r²SCAN+U+rVV10 gives TiH2Br3 (space group P63/mmc) a magnitude of e²qQ/h at the H site of 0.225 MHz, a highest H NQR frequency of 0.169 MHz, a principal component of the electric field gradient at the bromine site of -16.2 ×10²¹ V/m², an electric field gradient asymmetry η at the bromine nucleus of 0.44, a magnitude of e²qQ/h at the Br site of 121 MHz and a highest Br NQR frequency of 62.6 MHz.
PBEsol predicts that the (11-20) surface of Pt2NiSi4 (space group R-3m) (7.5 Å film) has a surface energy σ of 1.48 J/m².